Simulation summary

r2SCAN+rVV10 predicts that Fr2YInCl6 (#225) has a highest NQR line (Cl) of 3.64 MHz. r2SCAN+rVV10 predicts that C16H12O11U (#2) has an electrons per atom (filled shells, U 6d) of 1.7, a band centre from the valence band top (filled shells, U 6d) of -3.69 eV, an electrons per atom (filled shells, U 5f) of 2.6, a band centre from the valence band top (filled shells, U 5f) of -1.80 eV, an electrons per atom (filled shells, H 1s) of 0.6 and a band centre from the valence band top (filled shells, H 1s) of -5.66 eV.